Calculated properties

* triclinic K4SnAs2F14 (P-1, #2): HSE06 calculated smallest direct gap 6.43 eV, calculated Eg^SOC 6.43 eV, calculated direct band gap with SOC 6.43 eV
* Fm-3m Na2Se(111)/Fm-3m SrCl2(111): r2SCAN+rVV10 work per unit area to separate the interface into two free surfaces 0.472 J m⁻², shortest distance across the interface 3.23 Å, interface dipole barrier -0.982 eV
* cubic PdCuZn2 (Fm-3m, #225): r²SCAN ΔHf -0.33 eV per atom
* monoclinic CuAsO4 (C2/m, #12), temperature: 600 K: r2SCAN+rVV10 a-axis phonon thermal conductivity κph 5.0 W m-1 K-1, lattice thermal conductivity along [010] 43 W m-1 K-1, κL along c 14 W m-1 K-1
* tetragonal SrAu3In4 (P4/mmm, #123): r²SCAN bulk elastic modulus 70 GPa
* Sc3Se2S2 (C2/m), +2% uniaxial strain along [010]: r²SCAN distance from Sc to its farthest first-shell neighbor 2.803 Å, average transverse strain -0.519 %
* P21/m TiS3(001) on P42/n Ag4SiO4(111): r2SCAN+rVV10 with HSE06 band edges valence-band offset (TiS3 minus Ag4SiO4) -0.12 eV, conduction-band offset (TiS3 minus Ag4SiO4) -0.83 eV
* hexagonal Ba3Rh(CN)3 (P63/m, #176): HSE06 with spin–orbit coupling undoped a-axis Seebeck coefficient at 600 K -613 μV K⁻¹, undoped a-axis Seebeck coefficient at 900 K -449 μV K⁻¹, intrinsic c-axis thermopower at 600 K 267 μV K⁻¹, intrinsic c-axis thermopower at 900 K 188 μV K⁻¹
* monoclinic Hf6NbC4N3 (Cm, #8), neutral point defect V_Hf (site 4 of 6), supercell size: 42 atoms, reference: pure elements: PET-MAD-S 1.6 (machine-learned potential) defect formation enthalpy ΔHf 8.23 eV
* rhombohedral Ti2SbSe2 (R-3m, #166): r2SCAN+rVV10 shear modulus G 21.4 GPa, elastic modulus 54.8 GPa, Poisson's ratio 0.28, calculated density 5.59 g/cc, K 40.6 GPa, universal anisotropic index 1.0
* Fm-3m K2O(110) on an I4/mmm Ca4As2O(001) substrate, fit 2: r2SCAN+rVV10 with HSE06 band edges valence-band offset (K2O minus Ca4As2O) -1.83 eV, conduction-band offset (K2O minus Ca4As2O) -0.472 eV
* hexagonal TaWIr6 (P-6m2, #187), -2% biaxial strain parallel to (0001): GGA-PBEsol DOS within ~0.2 eV of EF 0.462 states/eV per atom, strain energy 29.30 meV atom⁻¹, mean in-plane stress (negative in compression) -16.76 GPa
* orthorhombic Sc5Al2Bi2 (Cmce, #64): r²SCAN plasma energy ħω_p 1.69 eV, Fermi velocity vF (rms) 2.14 ×10⁵ m/s, ρλ 39.3 ×10⁻¹⁶ Ω m², ωp,min 0.79 eV, plasma frequency along the direction where it is highest 2.03 eV, ρλ product along the best axis 26.7 ×10⁻¹⁶ Ω m²
* rhombohedral Zn2FeSbO6 (R3, #146): r2SCAN+U phonon free energy Fph(50 K) 65 meV atom⁻¹, phonon free energy Fph(100 K) 64 meV atom⁻¹, phonon free energy Fph(200 K) 55 meV atom⁻¹, phonon free energy Fph(298 K) 39 meV atom⁻¹, phonon free energy Fph(600 K) -47 meV atom⁻¹, phonon free energy Fph(1000 K) -217 meV atom⁻¹
* La5Sb4Te (Immm): r2SCAN+rVV10 shear modulus G 33.3 GPa, elastic modulus 83.9 GPa, Poisson's ratio 0.26, calculated density 6.28 g/cc, K 58.2 GPa, universal anisotropic index 1.7
* SrMg2Al2 (I4/mmm), on the lattice of SrMg2In2: GGA-PBEsol DOS within ~0.2 eV of EF 0.497 states/eV per atom